{"compound": "CuB₂I₈", "space_group": "P-3m1", "method": "PBE+D3(BJ)", "cell volume [Å³]": 375.6, "number of atoms in the cell": 11}
{"compound": "In₄BPSb₄", "space_group": "R3m", "method": "r²SCAN", "volume of the conventional unit cell (hexagonal axes, 30 atoms) [Å³]": 918.8}
{"compound": "TiNbSi₄", "space_group": "P2₁/m", "method": "WC", "volume of the conventional unit cell [Å³]": 173.5, "number of formula units Z": 2}
{"compound": "RbBiH", "space_group": "P-1", "method": "GGA-PBEsol", "unit cell volume [Å³]": 190.6, "number of formula units Z": 2}
{"compound": "ZrTi₂BeN", "space_group": "Cmcm", "method": "r²SCAN", "unit-cell volume [Å³]": 273.4, "number of formula units Z": 4}
{"compound": "Ta₅TiIn₂", "space_group": "I4/mmm", "method": "SG4", "cell volume (16 atoms) [Å³]": 291.5}
{"compound": "PtCu₅Au₂", "space_group": "I4/mmm", "method": "r²SCAN", "unit cell volume [Å³]": 216.8, "number of formula units Z": 2}
{"compound": "LaRh₂B₂O", "space_group": "I4/mmm", "method": "PET-MAD-S 1.6 (machine-learned potential)", "volume of the unit cell (12 atoms) [Å³]": 151.1}
{"compound": "Pb₄S₃Se", "space_group": "R-3m", "method": "GGA-PBEsol", "cell volume V (hexagonal axes) [Å³]": 632.6, "number of formula units Z": 3}
{"compound": "ZrNbW₂N₄", "space_group": "P-6m2", "method": "GGA-PBEsol", "cell volume V [Å³]": 83.81, "number of formula units Z": 1}
{"compound": "stannite Cu₂HgSiTe₄", "method": "HSE", "cell volume V (Z = 2) [Å³]": 451.0}
{"compound": "MgZn3S4", "space_group": "C2", "method": "r²SCAN", "cell volume V (16 atoms) [Å³]": 284.6, "volume per atom [Å³]": 17.79}
{"compound": "Tl₃AlCr₂Se₆", "space_group": "C2/m", "method": "r²SCAN", "cell volume V (Z = 2) [Å³]": 569.5, "volume per atom [Å³]": 23.73}
{"compound": "Os₂Si", "space_group": "I4/mmm", "method": "GGA-PBE", "volume of the conventional unit cell (6 atoms) [Å³]": 80.64}
{"compound": "RbYIn₂Br₆", "space_group": "R3", "method": "SevenNet-0 (machine-learned potential)", "volume of the unit cell (hexagonal axes, Z = 3) [Å³]": 1244}
{"compound": "Ru₅RhPt₂", "space_group": "P3m1", "method": "r²SCAN", "cell volume [Å³]": 112.5, "number of atoms in the cell": 8}